According to r2SCAN+D4, Hg3Br2 (Fdd2) has a total magnetic moment of 0.00 μB/formula unit.
According to PBEsol, Co6TaZrSc4 (I4/mmm) (remark: another spin order may be lower) has a net magnetic moment of 2.44 μB per formula unit.